DFT results

orthorhombic mercury oxide by rev-vdW-DF2 -> unit-cell volume (Z = 4) 133.3 Å³
ordered Pd2PtAl0.5In0.5 in I4/mmm by SCAN+rVV10 -> cell volume V (16 atoms) 239.0 Å³
KH2I in Pmmn by r2SCAN -> unit cell volume 259.7 Å³, number of formula units Z 2
Zr6FeMg5 in Immm by PET-OMat-S (machine-learned potential) -> unit cell volume 511.9 Å³, number of formula units Z 2, volume per atom 21.33 Å³
YSc2N3 in P-3m1 by WC -> volume of the conventional unit cell 73.58 Å³, number of formula units Z 1
Zr3Co3Ge3H2 in P-62m by r2SCAN -> volume of the unit cell (Z = 1) 141.0 Å³
H3AlSe3 in P2_12_12_1 by PBE -> unit cell volume (Z = 4) 485.3 Å³
SrAg2Si2 in Fmmm by r2SCAN -> unit-cell volume 403.8 Å³, number of atoms in the cell 20